Calculated properties

At the r²SCAN level, KHC3O2 (P21/c) (at 300 K) shows a third-order anharmonic force in classically sampled thermal configurations as a percent of the harmonic force of 13.

According to r²SCAN, Ca2Mg2GeSi (P4mm) (temperature: 600 K) has a third-order anharmonic force in classically sampled thermal configurations as a percent of the harmonic force of 24, a 4ph percentage of the scattering rate of heat-carrying modes of 12 and a percent of lattice heat conduction due to interband phonon tunneling of 8.

At the r²SCAN level, Ba2Bi2O7 (Imma) (temperature: 300 K) shows a third-order anharmonic force in classically sampled thermal configurations as a percent of the harmonic force of 17, a 4ph percentage of the scattering rate of heat-carrying modes of 11 and a percent of lattice heat conduction due to interband phonon tunneling of 15.

At the r²SCAN level, GaAlO2 (R-3m) (temperature: 600 K) (remark: These force constants put the top of the spectrum at 736 cm⁻¹, where frozen waves give 822, so the fit is doubtful) shows a third-order anharmonic force in classically sampled thermal configurations as a percent of the harmonic force of 18, a 4ph percentage of the scattering rate of heat-carrying modes of 22 and a percent of lattice heat conduction due to interband phonon tunneling of 2.

According to r2SCAN+U+rVV10, V(SO4)2 (C2/m) (temperature: 300 K) has a third-order anharmonic force in classically sampled thermal configurations as a percent of the harmonic force of 13.

At the r²SCAN level, AgInSnS4 (Imma) (temperature: 300 K) shows a third-order anharmonic force in classically sampled thermal configurations as a percent of the harmonic force of 19, a 4ph percentage of the scattering rate of heat-carrying modes of 10 and a percent of lattice heat conduction due to interband phonon tunneling of 9.

According to r²SCAN, LaAuO3 (P21/m) (temperature: 600 K) has a third-order anharmonic force in classically sampled thermal configurations as a percent of the harmonic force of 23, a 4ph percentage of the scattering rate of heat-carrying modes of 7 and a percent of lattice heat conduction due to interband phonon tunneling of 5.

At the r²SCAN level, Sr7CaPd2O12 (R32) (temperature: 300 K) shows a third-order anharmonic force in classically sampled thermal configurations as a percent of the harmonic force of 15, a 4ph percentage of the scattering rate of heat-carrying modes of 5 and a percent of lattice heat conduction due to interband phonon tunneling of 9.